First-principles data

r2SCAN+rVV10 with HSE06 band edges predicts that the CaSe(100)/MgGeAs2(110) heterojunction, coincidence cell 2 has a valence offset (film less substrate) of -0.738 eV and a conduction offset (film less substrate) of 0.595 eV. DFT (r2SCAN) predicts that La5Mg4Ga4 (I4/m) has a volume of 27 Å³ per atom. DFT (r2SCAN) gives MnGa3 (P42/mnm) an elastic constant (C11) of 147 GPa, an elastic constant (C12) of 39.9 GPa, an elastic constant (C13) of 59.4 GPa, an elastic constant (C33) of 118 GPa, an elastic constant (C44) of 73.9 GPa and an elastic constant (C66) of 73.8 GPa. DFT (r2SCAN) gives Sc4MgO (C2/c) a mean Bader basin volume (Sc) of 19.9 Å³, a mean Bader basin volume (Mg) of 27.4 Å³ and a mean Bader basin volume (O) of 12.4 Å³. r2SCAN+rVV10 predicts that BiGaHf2Ti4O16 (P2) has a density of 6.89 g/cm³, an energy above competing phases of 33 meV/atom and a cohesive energy of 6.51 eV/atom. DFT (r2SCAN) predicts that Ta5Ga2Sn (I4/mcm) has a mean interband ε2 from 800 to 2500 nm of 31. PET-OMat-S (machine-learned potential) gives SrP (Immm) (remark: without LO-TO splitting) a top optical phonon of 419 cm⁻¹. r2SCAN+rVV10 predicts that P63/mmc Ru2B3(10-10) on Pm-3m HoHg(110) has a work of separation of 3.31 J/m², a shortest distance across of 2.47 Å and a contact potential of 1.31 eV. r2SCAN+rVV10 predicts that YAlTe2 (Pm) has a band centre from the valence band top (filled shells, Te 5p) of -3.86 eV. r2SCAN+rVV10 predicts that UV2Se6 (C2/m) has an energy of formation of -1.0 eV per atom. r2SCAN+rVV10 with HSE06 band edges gives a substitutional tin impurity at the indium site in chalcopyrite In0.5Al0.5As (I-42d) (remark: further charges may be stable) a unpaired electrons (charge +1) of 0.00 and a unpaired electrons (charge 0) of 1. HSE06+SOC gives In0.125Al0.875N/Al0.875Ga0.125N on GaN(0001) an electron barrier from the first layer into the second of 0.495 eV, a theoretical first layer's gap of 4.338 eV and a theoretical second layer's gap of 4.799 eV. DFT (r2SCAN) predicts that LiCa2NiN2 (Pmmm) has a volume of 15 Å³ per atom. HSE06+SOC predicts that mobile holes (h⁺) in antiperovskite Sr3SnO (Pm-3m) has a highest power factor over relaxation time (300 K) of 2.2 ×10¹⁰ W/(m K² s), a highest power factor over relaxation time (600 K) of 8.8 ×10¹⁰ W/(m K² s) and a highest power factor over relaxation time (900 K) of 19 ×10¹⁰ W/(m K² s). r2SCAN+U gives Cr2F5 (C2/c) a density of 3.70 g/cm³ and an energy above competing phases of 10 meV/atom. r2SCAN+rVV10 gives wurtzite-derived Zn3WN4 a density of 7.50 g/cm³, an energy above competing phases of -172 meV/atom and a cohesive energy of 4.53 eV/atom. DFT (r2SCAN) predicts that AsP2O7 (P1) (remark: signs depend on the cell's orientation) has a Pockels coefficient (r11) of 7.70 pm/V, a Pockels coefficient (r31) of 7.58 pm/V, a Pockels coefficient (r53) of 4.58 pm/V, a Pockels coefficient (r21) of 4.40 pm/V, a Pockels coefficient (r43) of 3.42 pm/V and a Pockels coefficient (r33) of 3.27 pm/V. r2SCAN+rVV10 gives ordered Hg0.75Cd0.25H (Immm) a states at the Fermi level per eV per atom of its element (Hg 5d) of 0.004, a states at the Fermi level per eV per atom of its element (Cd 4d) of 0.003 and a states at the Fermi level per eV per atom of its element (H 1s) of 0.001. DFT (r2SCAN) gives Au3Ga (Imm2) a resistivity times mean free path along worst axis of 11.7 ×10⁻¹⁶ Ω m². r2SCAN+rVV10 with HSE06 band edges gives Ti on Si's site in orthorhombic SiS2 (Ibam) a unpaired electrons (charge 0) of 0.00 and a unpaired electrons (charge -1) of 1. r2SCAN+U gives MnFeSbO6 (P42nm) (at 600 kelvin) a lattice thermal conductivity (a) of 10 W/(m K), a lattice thermal conductivity (b) of 10 W/(m K) and a lattice thermal conductivity (c) of 12 W/(m K). DD-RSH-CAM predicts that LaSc2F3At6 (Cm) (using the LaY2F3At6 cell parameters) has a theoretical band gap of 3.2 eV. DFT (PBEsol) gives Zn3In2Se6 (R3) (+1.5% uniaxial strain along [11-20]) a theoretical smallest direct gap of 0.814 eV. r2SCANh predicts that Na3Bi2O6 (P2/c) has an energy of formation of -1.3 eV per atom. r2SCAN+SOC predicts that RbPbIBr2 (P4/mbm) has a valence spin splitting of 0.00 meV, a valence spin splitting coefficient α of 0.00 eV Å, a conduction spin splitting of 0.00 meV and a conduction spin splitting coefficient α of 0.00 eV Å. r2SCAN+rVV10 predicts that CuInO(AsO4) (P-1) has a theoretical least direct gap of 1.62 eV. DFT (PBEsol) predicts that CoPd6Al (P4/mmm) (remark: not the ground state) has a largest spin moment on one atom of 2.011 μB. DFT (r2SCAN) predicts that Cs4CdF6 (R-3c) has an energy above hull of 10 meV/atom, a cohesive energy of 3.62 eV/atom and a density of 4.90 g/cm³. r2SCAN+rVV10 predicts that K8P2S (Immm) has a hole mass (along a) of 3.6 m_e, a hole mass (along c) of 4.8 m_e and a hole mass (along b) of 5.6 m_e. DFT (r2SCAN) gives a substitutional aluminum impurity at the beryllium site (next to 10 Be, 1 Ni and 3 Zn) in Be6NiZn (R-3m) (1-in-24 replacement) a lattice constant a of 3.704 Å, a lattice constant c of 18.45 Å, a mean distance from the doped site to its 14 nearest neighbours of 2.513 Å and a change in volume per atom of 2.989 %. DFT (r2SCAN) predicts that Ba3Mg4Ag4 (Immm) has a mean Bader charge (Ba) of 1.13 e, a mean Bader charge (Mg) of 1.11 e and a mean Bader charge (Ag) of -1.96 e. DFT (r2SCAN) predicts that PbZrO4 (I41/a) has an electron mass (in the ab plane) of 0.41 m_e and an electron mass (along c) of 0.52 m_e.